Calculated properties

tetragonal CuGa2AsS2 [I-4m2], calculated at 600 K | DFT (r2SCAN) | cubic forces at classical thermal displacements percent of harmonic: 27 | four phonon percent of heat carrying phonons scattering: 22 | tunnelling percent of conductivity: 4
monoclinic LaYO2(O2) [Cm], calculated at 300 K | DFT (r2SCAN) | cubic forces at classical thermal displacements percent of harmonic: 18 | four phonon percent of heat carrying phonons scattering: 5 | tunnelling percent of conductivity: 2
rhombohedral Li16Ta2ON8 [R-3], calculated at 300 K | DFT (r2SCAN) | cubic forces at classical thermal displacements percent of harmonic: 16 | four phonon percent of heat carrying phonons scattering: 5 | tunnelling percent of conductivity: 20
Tl3PS4 [Pnma], at 300 K | r²SCAN+rVV10 | cubic forces at classical thermal displacements percent of harmonic: 19 | four phonon percent of heat carrying phonons scattering: 22 | tunnelling percent of conductivity: 42
PtSe2 [R-3m], at 300 K | r²SCAN+rVV10 | cubic forces at classical thermal displacements percent of harmonic: 15 | four phonon percent of heat carrying phonons scattering: 7 | tunnelling percent of conductivity: 0.00
Mn7Pd9 [I4/mmm], at 300 K | DFT (r2SCAN) | cubic forces at classical thermal displacements percent of harmonic: 18 | four phonon percent of heat carrying phonons scattering: 7
AgTaWO6 [R3], at 300 K | DFT (r2SCAN) | cubic forces at classical thermal displacements percent of harmonic: 15 | four phonon percent of heat carrying phonons scattering: 10 | tunnelling percent of conductivity: 11
tetragonal AgCd2GaS4 [I-42m], calculated at 300 K | DFT (r2SCAN) | cubic forces at classical thermal displacements percent of harmonic: 22 | four phonon percent of heat carrying phonons scattering: 31 | tunnelling percent of conductivity: 4
YZnAsO [P4/nmm], at 600 K | DFT (r2SCAN) | cubic forces at classical thermal displacements percent of harmonic: 25 | four phonon percent of heat carrying phonons scattering: 14 | tunnelling percent of conductivity: 8
orthorhombic Cs2Sn2O3 [Pnma], calculated at 300 K | r²SCAN+rVV10 | cubic forces at classical thermal displacements percent of harmonic: 21 | four phonon percent of heat carrying phonons scattering: 9 | tunnelling percent of conductivity: 13
monoclinic K2MgZr2Se6 [C2/m], calculated at 300 K | r²SCAN+rVV10 | cubic forces at classical thermal displacements percent of harmonic: 20 | four phonon percent of heat carrying phonons scattering: 6 | tunnelling percent of conductivity: 15
monoclinic Mg5MnSe6 [C2/m], calculated at 300 K | DFT (r2SCAN) | cubic forces at classical thermal displacements percent of harmonic: 21 | four phonon percent of heat carrying phonons scattering: 15
tetragonal YIn(PO4)2 [I-4m2], calculated at 300 K | DFT (r2SCAN) | cubic forces at classical thermal displacements percent of harmonic: 12 | four phonon percent of heat carrying phonons scattering: 8 | tunnelling percent of conductivity: 4
rhombohedral CdGaPS [R3m], calculated at 300 K | DFT (r2SCAN) | cubic forces at classical thermal displacements percent of harmonic: 19 | four phonon percent of heat carrying phonons scattering: 17 | tunnelling percent of conductivity: 0.00